DFT results

We ran r2SCAN+rVV10 on ScK₃Te₃ (C2/m) and found that its magnetic moment is 0.00 μB/formula unit.